DFT results

GeSn2N4 (space group I-42d) was studied in DFT (LDA), where its conventional cell volume equals 364.3 Å³, its number of atoms in the cell equals 28 and its volume per atom equals 13.01 Å³. Within DFT-PBEsol, Hf2CSb (space group P63/mmc) is found to have a unit cell volume (8 atoms) of 135.4 Å³ and a volume per atom of 16.92 Å³. InMn2TlTe4 (space group Ima2) was studied in r2SCAN+rVV10, where its unit cell volume (32 atoms) equals 1140 Å³ and its volume per atom equals 35.63 Å³. Within SCAN, Cu2SrO2 (space group I41/amd) is found to have a volume of the conventional unit cell of 289.0 Å³ and a number of atoms in the cell of 20. Within HSE06+D3, In2AlGaS2Se2 (space group Pm) is found to have a volume of the unit cell of 208.2 Å³, a number of formula units Z of 1 and a volume per atom of 26.03 Å³. Within DFT (LDA), WCaO4 (space group I41/a) is found to have a unit-cell volume (Z = 4) of 292.4 Å³. BaCaTi2O6 (space group Pmm2) was studied in DFT-r2SCAN, where its volume of the unit cell (10 atoms) equals 122.8 Å³. zinc-blende CdTe was studied in SCAN, where its volume of the unit cell equals 275.7 Å³ and its number of atoms in the cell equals 8. zinc-blende AlSb was studied in DFT-PBEsol, where its conventional cell volume equals 241.4 Å³ and its number of formula units Z equals 4. IrMoTaTi (space group F-43m) was studied in r2SCAN+SOC, where its conventional cell volume equals 250.7 Å³ and its number of formula units Z equals 4. ThMn2Ge2 (space group I4/mmm) was studied in DFT-r2SCAN, where its unit cell volume (Z = 2) equals 188.9 Å³. SnTl3Na3O8 (space group R-3m) was studied in DFT-r2SCAN, where its cell volume (hexagonal axes, Z = 3) equals 634.9 Å³. Within DFT-HSE06, W3Bi2O12 (space group C2/c) is found to have a volume of the unit cell (Z = 4) of 1001 Å³. Within DFT-r2SCAN, PbNbS3 (space group Pc) is found to have a conventional cell volume (20 atoms) of 474.6 Å³. Li5Fe3O8 (space group C2/m) was studied in r2SCAN+U, where its unit cell volume (Z = 2) equals 278.1 Å³. Within DFT-r2SCAN, Ge3Sn (space group P3m1) is found to have a unit cell volume of 206.5 Å³ and a number of formula units Z of 2.